First-principles data

r²SCAN+rVV10 shifted to the HSE06 gap run on Rb₃Bi₂NpTe₆ (#12) finished: theoretical excess of the optical onset over the energy gap = 0.36 eV, E_onset (direct absorption, α = 10/μm) = 2.79 eV, α_dir(589 nm) = 0.00 per μm, ideal solar conversion efficiency of a 0.5 micron thick PV cell without phonon-assisted absorption = 9.6 %